Calculated properties

Q: What does HSE06+D3 give for trigonal HfLi2Br6 (P-31m, No. 162)?
A: The unit cell volume (9 atoms) is 248.0 Å³.

Task: estimate the SevenNet-l3i5 (machine-learned potential) result for monoclinic AlGaIn3P5 (Cm, No. 8).
Answer: unit cell volume 481.9 Å³, number of atoms in the cell 20 and volume per atom 24.10 Å³

Q: What does HISS give for monoclinic Sn2CdPbSe4 (P2/m, No. 10)?
A: The unit cell volume is 211.8 Å³ and the number of formula units Z is 1.

Q: What does DFT (PBEsol) give for monoclinic VNb2CN2 (Cm, No. 8)?
A: The unit cell volume (Z = 2) is 121.6 Å³ and the volume per atom is 10.14 Å³.

Task: estimate the Stillinger-Weber (force field) result for cubic Hg4TeSe3 (P-43m, No. 215).
Answer: unit cell volume 235.8 Å³ and number of formula units Z 1

Q: What does r²SCAN+rVV10 give for Na3Sr3GaAs4 (P63mc)?
A: The unit cell volume (22 atoms) is 595.1 Å³.

Q: What does DFT-LDA give for monoclinic SnWSi (Cm, No. 8)?
A: The unit cell volume (24 atoms) is 387.2 Å³ and the volume per atom is 16.13 Å³.

Q: What does r²SCAN+rVV10 give for orthorhombic AlInSe3 (Cmc21, No. 36)?
A: The unit cell volume is 513.8 Å³, the number of formula units Z is 4 and the volume per atom is 25.69 Å³.

Task: estimate the r2SCAN meta-GGA result for monoclinic Mo2As3 (C2/m, No. 12).
Answer: unit cell volume (Z = 4) 348.8 Å³

Task: estimate the r2SCAN meta-GGA result for Sr4CdO5 (I4/m).
Answer: unit cell volume 325.6 Å³, number of formula units Z 2 and volume per atom 16.28 Å³

Q: What does TM give for trigonal Rb3ClI2 (P-3m1, No. 164)?
A: The unit cell volume (6 atoms) is 261.6 Å³.

Q: What does r2SCAN meta-GGA give for tetragonal GaCo4Mn15 (P4/mmm, No. 123)?
A: The unit cell volume (20 atoms) is 265.4 Å³.

Q: What does EAM (force field) give for orthorhombic Cu3Pt6W2Mo (Cmmm, No. 65)?
A: The unit cell volume is 350.7 Å³ and the number of formula units Z is 2.

Task: estimate the MACE-MPA-0 (machine-learned potential) result for cubic HgAg3 (Pm-3m, No. 221).
Answer: unit cell volume (4 atoms) 75.86 Å³

Q: What does TM give for cubic Sn7C (P-43m, No. 215)?
A: The unit cell volume is 232.8 Å³ and the number of formula units Z is 1.

Task: estimate the DFT (PBEsol) result for rhombohedral Mo5Al2 (R-3m, No. 166).
Answer: unit cell volume (hexagonal axes, Z = 3) 318.3 Å³ and volume per atom 15.16 Å³